Simulation summary

When C3Nb2S3V4 (C2/c, #15) is calculated with r²SCAN, the number of electrons in occupied 4d states per Nb atom is 4.1, the niobium 4d band centre (filled states only, Fermi level at zero) is -4.29 eV, the number of electrons in occupied 3d states per V atom is 3.8, the vanadium 3d band centre (filled states only, Fermi level at zero) is -2.95 eV, the number of electrons in occupied 2p states per C atom is 3.3 and the carbon 2p band centre (filled states only, Fermi level at zero) is -4.62 eV.

When intermetallic ZrMnFe (Amm2, #38) is calculated with r²SCAN, the number of electrons in occupied 4d states per Zr atom is 3.2, the zirconium 4d band centre (filled states only, Fermi level at zero) is -2.00 eV, the number of electrons in occupied 3d states per Mn atom is 5.7, the manganese 3d band centre (filled states only, Fermi level at zero) is -2.58 eV, the number of electrons in occupied 3d states per Fe atom is 6.7 and the iron 3d band centre (filled states only, Fermi level at zero) is -2.45 eV.

When intermetallic Mn3Rh4Ga (I4/mmm, #139) is calculated with r²SCAN, the number of electrons in occupied 4p states per Ga atom is 2.3 and the gallium 4p band centre (filled states only, Fermi level at zero) is -3.87 eV.

We ran r2SCAN+rVV10 on Ba8PtS3I4 (R-3m) and found that its number of electrons in occupied 5p states per I atom is 5.7 and its iodine 5p band centre (filled states only, Fermi level at zero) is -5.39 eV.

We ran r2SCAN+rVV10 on the cesium copper cadmium sulfide CsCuCdS2 (Cmme, #67) and found that its number of electrons in occupied 5p states per Cs atom is 6.0, its barycentre of the filled part of the Cs 5p band referenced to the valence band edge Ev is -8.34 eV, its number of electrons in occupied 3d states per Cu atom is 9.7, its barycentre of the filled part of the Cu 3d band referenced to the valence band edge Ev is -1.38 eV, its number of electrons in occupied 4d states per Cd atom is 10 and its barycentre of the filled part of the Cd 4d band referenced to the valence band edge Ev is -8.12 eV.

When the barium silver germanide BaAg6Ge2 (P4/mmm, #123) is calculated with r²SCAN, the number of electrons in occupied 4p states per Ge atom is 3.4 and the germanium 4p band centre (filled states only, Fermi level at zero) is -2.58 eV.

When Br4ClInK4 (I4/m, #87) is calculated with r2SCAN+rVV10, the number of electrons in occupied 3p states per K atom is 6.0, the barycentre of the filled part of the K 3p band referenced to the valence band edge Ev is -13.02 eV, the number of electrons in occupied 5s states per In atom is 1.9, the barycentre of the filled part of the In 5s band referenced to the valence band edge Ev is -2.41 eV, the number of electrons in occupied 5p states per In atom is 0.8 and the number of electrons in occupied 4p states per Br atom is 5.7.

We ran r2SCAN+rVV10 on TlAuPSe2S (C2/m) and found that its number of electrons in occupied 4p states per Se atom is 4.4, its barycentre of the filled part of the Se 4p band referenced to the valence band edge Ev is -2.93 eV, its number of electrons in occupied 3p states per S atom is 4.5 and its barycentre of the filled part of the S 3p band referenced to the valence band edge Ev is -2.73 eV.

We ran r2SCAN+U on Rb3Cu2F6 (I4/mmm) and found that its number of electrons in occupied 4p states per Rb atom is 6.0, its rubidium 4p band centre (filled states only, Fermi level at zero) is -10.31 eV, its number of electrons in occupied 3d states per Cu atom is 9.5, its copper 3d band centre (filled states only, Fermi level at zero) is -2.91 eV, its number of electrons in occupied 2p states per F atom is 5.8 and its fluorine 2p band centre (filled states only, Fermi level at zero) is -4.63 eV.

We ran r2SCAN+rVV10 on Cs2Sb4S7 (P21/c) and found that its number of electrons in occupied 5p states per Cs atom is 6.0, its barycentre of the filled part of the Cs 5p band referenced to the valence band edge Ev is -7.59 eV, its number of electrons in occupied 5s states per Sb atom is 1.8, its barycentre of the filled part of the Sb 5s band referenced to the valence band edge Ev is -8.23 eV, its number of electrons in occupied 5p states per Sb atom is 2.5 and its number of electrons in occupied 3p states per S atom is 4.7.

When La2Pt4AgGa3 (P-4m2) is calculated with r²SCAN, the number of electrons in occupied 4d states per Ag atom is 9.8, the silver 4d band centre (filled states only, Fermi level at zero) is -5.13 eV, the number of electrons in occupied 4s states per Ga atom is 1.2, the gallium 4s band centre (filled states only, Fermi level at zero) is -6.86 eV, the number of electrons in occupied 4p states per Ga atom is 2.2 and the gallium 4p band centre (filled states only, Fermi level at zero) is -3.39 eV.

When intermetallic La2CePt3Sn3 (Amm2, #38) is calculated with r²SCAN, the number of electrons in occupied 5d states per La atom is 2.2, the lanthanum 5d band centre (filled states only, Fermi level at zero) is -2.97 eV, the number of electrons in occupied 4f states per La atom is 0.2, the lanthanum 4f band centre (filled states only, Fermi level at zero) is -2.35 eV, the number of electrons in occupied 5d states per Ce atom is 2.2 and the cerium 5d band centre (filled states only, Fermi level at zero) is -2.99 eV.